formula  space group  system  method  result
ZrVO4  Pc, No. 7  -  DFT-r2SCAN  density ρ 5.321 g cm⁻³; nearest-neighbor distance averaged over all atoms 1.893 angstrom; cell parameter a 4.882 angstrom; lattice parameter b 4.945 angstrom; c-axis lattice parameter 5.359 angstrom; β (conventional cell) 95.96 °
PrFe4B4  P42/n, No. 86  -  DFT-r2SCAN  Vzz at the Fe nucleus -5.92 ×10²¹ V/m²; ηQ(Fe) 0.56; Vzz at the B nucleus 1.15 ×10²¹ V/m²; ηQ(B) 0.26; absolute value of eQV_zz/h at the boron nucleus 1.13 MHz; highest B NQR frequency 0.570 MHz
2H-SnS2  -  XPS S 2p signal, reference: 2H-TaS2, in space group 194  DFT-r2SCAN  core-electron binding energy (CEBE) measured from the VB top 160.26 eV; core-electron binding energy shift (ΔCEBE) -0.55 eV; initial-state CLS -0.85 eV; BE shift due to core-hole screening 0.31 eV
Ti4ZnGeC2  P-6m2, No. 187  -  DFT-r2SCAN  interband ε2 at 0.5 eV 58; interband ε2 at 0.75 eV 44; interband ε2 at 1 eV 45; interband ε2 at 1.25 eV 25; interband ε2 at 1.5 eV 18; interband ε2 at 2 eV 17